Computed values

r²SCAN predicts that barium calcium boride (Ba2CaB18) (space group P4/mmm) has a density of states at the Fermi energy of 0.012 per eV per atom.

rSCAN predicts that AcZn2PAs2N2 (space group Fmm2) (remark: doubtful: it includes the strain energy of another functional's geometry) has a mixing energy relative to AcZn2PN4 and AcZn2PAs4 in the I-42m structure of 183.7 meV per atom.

r²SCAN predicts that CuAuSb4 (space group P21/c) has a 3d-projected electron count per Cu site in the occupied bands of 9.7, a Cu 3d-band center vs. EF (occupied states) of -3.67 eV, a 5d-projected electron count per Au site in the occupied bands of 9.5, an Au 5d-band center vs. EF (occupied states) of -5.44 eV, a 5s-projected electron count per Sb site in the occupied bands of 1.8 and a Sb 5s-band center vs. EF (occupied states) of -9.25 eV.

HSE06 predicts that silver chromium zirconium sulfide (AgCrZrS4) (space group P2/m) has a calculated minimum direct band gap of 1.36 eV.

r2SCAN+rVV10 with HSE06 band edges predicts that F replacing Te in AgCuZnSnTe4 (space group I-4) (in the growth limit that most favours this defect) (remark: further charges may be stable) has a formation energy ΔEf with the Fermi level at the center of the bandgap of 1.71 eV.

HSE06 predicts that CrRh2 intermetallic (space group P63/mmc) ((11-20) in-plane biaxial strain of -1%) has a calculated E_gap of 0.00 eV.

r²SCAN gives CuAu2O4 (space group Cmmm) an E_f of -0.27 eV per atom.

r²SCAN gives gadolinium ruthenium oxide (Gd5Ru2O12) (space group C2/m) a calculated E_gap of 1.20 eV.